DFT results

## YIn<sub>3</sub>Sc<sub>4</sub>N<sub>8</sub> in Pm
r2SCAN results
cell volume V: 197.3 Å³
number of formula units Z: 1

## Ba<sub>2</sub>Ca<sub>2</sub>SbBiS in I4mm
r2SCAN results
unit-cell volume: 504.1 Å³
number of formula units Z: 2
volume per atom: 36.00 Å³

## Fe<sub>2</sub>SrO<sub>5</sub> in Pbam
r2SCAN+U results
conventional cell volume (32 atoms): 403.8 Å³

## SnSc<sub>2</sub>Te<sub>4</sub> in Pnma
HSE06 results
cell volume V: 851.2 Å³
number of formula units Z: 4

## MoWN in C2/m
r2SCAN results
unit cell volume: 144.0 Å³
number of formula units Z: 4

## Co<sub>4</sub>LaB in P6/mmm
PBE results
volume of the conventional unit cell (12 atoms): 156.0 Å³

## BaMg<sub>3</sub>P<sub>2</sub>O<sub>12</sub>S in P-3
r2SCAN+rVV10 results
volume of the conventional unit cell: 444.2 Å³
number of atoms in the cell: 38

## Zn<sub>4</sub>ScCa in F-43m
PET-OMat-S (machine-learned potential) results
volume of the unit cell (24 atoms): 443.9 Å³